Simulation summary

| compound | space group | theory | remark | bulk/shear modulus ratio | longitudinal sound velocity v_L [km/s] | transverse sound velocity [km/s] | mean sound velocity v_m [km/s] | T_D [K] | amorphous limit of the lattice thermal conductivity [W m⁻¹ K⁻¹] |
|---|---|---|---|---|---|---|---|---|---|
| Y3FeGa3Sn2 | P-62m | r²SCAN | metallic, and in good metals electrons carry most of the heat | 1.70 | 4.48 | 2.57 | 2.85 | 305 | 0.69 |